{"formula": "P4/nmm TaMoN(001)/P43212 zinc diphosphide (001) stack", "xc": "r2SCAN+rVV10", "remark": "this method failed a lab check: work of separation", "work of separation [J/m²]": 1.00}
{"formula": "R-3m LaCuO2(01-12)/R-3m SrNiF6(10-10) stack", "xc": "r2SCAN+rVV10", "work of separation [J/m²]": 1.00, "shortest distance across [Å]": 2.22, "interface dipole [eV]": -3.01}
{"formula": "I4/mmm Ca2ZnN2(001) on R-3m Bi2Se3(0001)", "xc": "r2SCAN+rVV10", "work of separation [J/m²]": 0.69, "shortest distance across [Å]": 3.03}
{"formula": "R-3m barium hexafluorogermanate (01-12)/F-43m gallium arsenide (110) stack", "xc": "r2SCAN+rVV10", "work of separation [J/m²]": 0.34, "shortest distance across [Å]": 2.20, "interface dipole [eV]": -0.54}
{"formula": "P21/c MoO2(010) on Fd-3m LaRu2(111)", "xc": "r2SCAN+rVV10", "work of separation [J/m²]": 2.49, "shortest distance across [Å]": 2.11, "contact potential [eV]": 3.39}
{"formula": "aluminum(001) coating on nickel disilicide (111)", "xc": "r2SCAN+rVV10", "remark": "this method failed its lab check", "work of separation [J/m²]": 1.81, "work of adhesion (at most twice the metal's surface energy) [J/m²]": 1.81, "contact angle [degrees]": 59}
{"formula": "I-42d magnesium germanium arsenide (110)/P-4m2 AlGaAs2(100) [zincblende (110)] stack", "xc": "r2SCAN+rVV10", "work of separation [J/m²]": 1.73, "shortest distance across [Å]": 2.41, "interface dipole [eV]": -0.19}
{"formula": "P42/n Nb3Si(110) on R-3c AlF3(01-12)", "xc": "r2SCAN+rVV10", "remark": "this method failed a lab check: work of separation", "work of separation [J/m²]": 1.09}
{"formula": "Cmcm zirconium disilicide (010)/P4/nmm barium hydride iodide (001) stack", "xc": "r2SCAN+rVV10", "remark": "this method failed a lab check: work of separation", "work of separation [J/m²]": 0.470}
{"formula": "P-3m1 platinum diselenide (0001)/P63/mmc trititanium aluminide (0001) stack", "xc": "r2SCAN+rVV10", "work of separation [J/m²]": 2.13, "shortest distance across [Å]": 2.40, "contact potential [eV]": 0.61}
{"formula": "Fm-3m silver(110)/Pnma gadolinium scandate (001) stack", "xc": "r2SCAN+rVV10", "remark": "this method failed a lab check: work of separation", "work of separation [J/m²]": 1.05}
{"formula": "Fm-3m sodium telluride (110)/F-43m gallium arsenide (110) stack", "xc": "r2SCAN+rVV10", "work of separation [J/m²]": 0.439, "shortest distance across [Å]": 2.81, "interface dipole [eV]": -1.21}